SrCaGe(001)/InP(111)B interface
functional: r2SCAN+rVV10
work of separation: 1.62 J/m²
shortest distance across: 2.38 Å
interface dipole: -2.78 eV

Sr6Nb7O21 in R-3
functional: r2SCAN+rVV10
bulk modulus: 198 GPa

La5YGa6 in Cmmm, no. 65
functional: DFT (r2SCAN)
states at the Fermi level per eV per atom of its element (La 5d): 0.49
states at the Fermi level per eV per atom of its element (La 4f): 0.070
states at the Fermi level per eV per atom of its element (Y 4d): 0.48
states at the Fermi level per eV per atom of its element (Ga 4s): 0.031
states at the Fermi level per eV per atom of its element (Ga 4p): 0.25

LaFe2SiP in I4mm, no. 107
functional: DFT (r2SCAN)
formation energy: -0.7 eV per atom